Simulation summary

formula, space group, system, theory, remark, midgap formation energy [eV]
Cd2SiAs4, Pnma, "P on As's site, site 8d at 0.04 -0.01 0.67, in the growth that favours it most", r2SCAN with HSE06 band edges, -, 0.16
Ag2AlBSe4, I-4, "Si on B's site, in the growth that favours it most", r2SCAN with HSE06 band edges, -, 1.17
BaZnCO₃F₂, "P6₃/m, #176", "Al_Zn defect, in the growth regime where the defect forms most readily", r2SCAN with HSE06 band edges, -, 0.55
wurtzite-derived Mg₂SbN₃, "Cmc2₁, #36", "N_Sb defect, chemical potentials set by the host's decomposition products", r2SCAN with HSE06 band edges, -, 4.58
ZnMg₂Se₂S, "Cmc2₁, #36", "F_Se defect, in the growth regime where the defect forms most readily", r2SCAN with HSE06 band edges, -, 1.20
Al₂Ca₃P₄, "C2/c, #15", "Al_P defect, 8f (0.11, 0.33, 0.48), growth conditions giving the lowest defect formation energy", r2SCAN with HSE06 band edges, further charges may be stable, 2.33
BiMgBa₂Sb, "Cmc2₁, #36", "Al_Mg defect, in the growth regime where the defect forms most readily", r2SCAN+rVV10 with HSE06 band edges, -, 0.33
BiYO₄, "P2/c, #13", "Dy_Y defect, chemical potentials set by the host's decomposition products", r2SCAN with HSE06 band edges, -, 0.06
GeSi₃, "P4̄m2, #115", "Hᵢ defect, in the growth regime where the defect forms most readily", r2SCAN with HSE06 band edges, -, 2.08
RuNbSb half-Heusler, -, "N_Sb defect, in the growth regime where the defect forms most readily", r2SCAN with HSE06 band edges, -, 6.35
GeAs₄Se₇, "P3̄m1, #164", "V_Se defect, 2d site at (1/3, 2/3, 0.65), at the chemical potential limit minimizing the defect formation energy", r2SCAN+rVV10 with HSE06 band edges, further charges may be stable, 0.30
Cs3LiTi7O16, P1, "Ce on Li's site, in the growth that favours it most", r2SCAN with HSE06 band edges, further charges may be stable, -2.72
GeSb₂Te₄, "R3m, #160", "F_Te defect, 3a site (0, 0, 0.11), most favorable growth conditions for the defect", r2SCAN+rVV10 with HSE06 band edges, -, 0.84
Pb3Li14Rb2O14, "Immm, #71", "Ce atom occupying a Pb lattice site, site 4i at 0 0 0.23, in the growth that favours it most", r2SCAN with HSE06 band edges, -, -0.05
chalcopyrite AgGaSe2, I-42d, "Se vacancy, in the growth that favours it most", r2SCAN with HSE06 band edges, -, 1.90
Mg2SnSiAs4, I-4, "P on Si's site, in the growth that favours it most", r2SCAN+rVV10 with HSE06 band edges, -, 1.25